DFT results

Q: What does r2SCAN+rVV10 shifted to the HSE06 gap give for K3AlAs2 (P-1, no. 2)?
A: The index of refraction at 589 nm for light polarized 22° from the c-axis is 2.60, the principal refractive index at 589 nm (27° from b) is 2.75 and the refractive index for 589 nm light polarised at an angle of 29° to the a-axis is 3.01.